Simulation summary

| Formula | Symmetry | Functional | Result |
|---|---|---|---|
| FeZr₂Si₂ | Immm | r2SCAN | maximum sphere-projected spin moment 2.31 μ_B |
| beta-SnLi | - | r2SCAN | ε2 at 0.5 eV excluding the intraband (Drude) term 66; ε2 at 0.75 eV excluding the intraband (Drude) term 43; ε2 at 1 eV excluding the intraband (Drude) term 32; ε2 at 1.25 eV excluding the intraband (Drude) term 26; ε2 at 1.5 eV excluding the intraband (Drude) term 27; ε2 at 2 eV excluding the intraband (Drude) term 27 |
| Ta2Co3Ru | P63/mmc | r²SCAN + SOC | orbital magnetic moment of tantalum with spins along c -0.002 μ_B; orbital magnetic moment of cobalt with spins along c 0.096 μ_B; Co orbital moment for magnetization along [120] 0.104 μ_B |
| Mo₄SiGe | Pmc2₁ | r2SCAN | K0 217 GPa |